DFT results

TaCo3S4 (space group P-43m); BEEF-vdW (remark: not the ground state); total magnetic moment per formula unit: 6.0 μ_B
Co2Zn2In2O7 (space group P63/mmc); PBE+U; total magnetic moment per formula unit: 0.00 μ_B
Sc8C4N (space group R-3m); r²SCAN; total magnetic moment: 1.09 μB/formula unit
Ta3VS6 (space group P6322); r2SCAN+rVV10 (remark: the magnetic order is undecided); magnetic moment per formula unit: 0.00 μB
KB2H7 (space group Pca21); r²SCAN; magnetic moment: 0.00 μB/formula unit
NaGdTe2 (space group Fd-3m); PBE+U (remark: another spin order may be lower); magnetic moment: 7.0 μB/formula unit
EuYb2SbI3 (space group P4/mmm); r2SCAN+rVV10; magnetic moment per formula unit: 7.0 μB
In2Te (space group P-3m1); r2SCAN+rVV10; magnetic moment: 0.00 μB per formula unit
Sc2MgZrAs4 (space group Cmmm); r²SCAN; net moment per formula unit: 0.00 μB
K3Mg4H12 (space group Im-3m); r²SCAN; total spin moment: 0.00 μB/formula unit
Fr2MoOCl5 (space group I4mm); PBEsol+SOC (remark: other calculations of this phase find no net moment); total spin moment per formula unit: 1.00 μB
RbGeI3 (space group Pm-3m); HSEsol; magnetic moment per formula unit: 0.00 μB
K2Mn2Sb2O7 (space group P-3m1); PBE+U (remark: another spin order may be lower); net magnetic moment: 8.00 μB/formula unit
CsIr2SnSb (space group I4mm); r²SCAN; magnetic moment: 0.00 μB per formula unit
Ni2WAl (space group P-1); r²SCAN (remark: the magnetic order is undecided); magnetic moment: 0.18 μB/formula unit
As3Se2 (space group R-3m); vdW-DF3-opt2; net moment per formula unit: 0.00 μB
ScTcGa (space group Imma); r²SCAN; magnetic moment: 0.00 μB per formula unit
Gd2WO6 (space group P212121); r²SCAN (remark: the magnetic order is undecided); total spin moment per formula unit: 0.00 μB
Ca3SnN (space group Pm-3m); r²SCAN; net moment per formula unit: 0.44 μB
Co5Ni3Pd2 (space group Amm2); GGA-PBEsol (remark: another spin order may be lower); M_tot: 11.3 μB per formula unit
Mg4In5Ga (space group P-1); r²SCAN; magnetic moment per formula unit: 0.00 μB
Cu2ReCl6 (space group R-3); r2SCAN+rVV10; total spin moment per formula unit: 0.00 μB
BeZn5P4 (space group Pmmn); r²SCAN; total spin moment: 0.00 μB/formula unit
D03 Fe3Ga; TM; magnetic moment: 6.73 μB per formula unit
Al5N4 (space group P3m1); r²SCAN; magnetic moment: 0.00 μB per formula unit
TiCr2S6 (space group C2/m); optB86b-vdW (remark: another spin order may be lower); magnetic moment: 4.33 μB/formula unit
Sr2Mg2CuP3 (space group P63/mmc); r2SCAN+rVV10; total magnetic moment per formula unit: 0.00 μB
Eu2IrGa (space group Amm2); r²SCAN; total spin moment: 14.25 μB per formula unit
CsGaSi7Te12 (space group R3); HSE; net moment per formula unit: 0.00 μB
Pb3Nb4O13 (space group R3m); r²SCAN; net magnetic moment: 0.00 μB/formula unit
La12AgCu11O36 (space group P-1); HSE (remark: the magnetic order is undecided); total magnetic moment: 0.00 μB/formula unit
Ba3Cr4O9 (space group R-3); PBE+U; M_tot: 0.00 μB per formula unit